{"formula": "AcGaGe", "sg": "I4₁md, No. 109", "case": "temperature: 300", "xc": "PET-OMat, anharmonic (SCPH), at 300 K, on a structure that the potential relaxed and DFT didn't", "MLIP-based SCPH volume V at T = 300 K [Å3/atom]": 26.25, "SCPH vibrational entropy S_vib at 300 K (MLIP) [J/(mol K)]": 132.9}
{"formula": "NaAu₄Al₄", "sg": "I422, No. 97", "case": "temperature: 300", "xc": "PET-OMAD, anharmonic (SCPH), at 300 K, on a structure that the potential relaxed and DFT didn't", "MLIP-based SCPH volume V at T = 300 K [Å3/atom]": 20.56, "SCPH vibrational entropy S_vib at 300 K (MLIP) [J/(mol K)]": 337.5}
{"formula": "TlInCl₂", "sg": "Fm3̄m, No. 225", "case": "temperature: 300", "xc": "PET-OMAD, anharmonic (SCPH), at 300 K (on a structure that the potential relaxed and DFT didn't)", "MLIP-based SCPH volume V at T = 300 K [Å3/atom]": 27.79, "SCPH vibrational entropy S_vib at 300 K (MLIP) [J/(mol K)]": 220.4}
{"formula": "CsBiF₄", "sg": "R3̄m, No. 166", "case": "temperature: 300", "xc": "PET-OMAD, anharmonic (SCPH), at 300 K (on a structure that the potential relaxed and DFT didn't)", "MLIP-based SCPH volume V at T = 300 K [Å3/atom]": 20.02, "SCPH vibrational entropy S_vib at 300 K (MLIP) [J/(mol K)]": 220.2}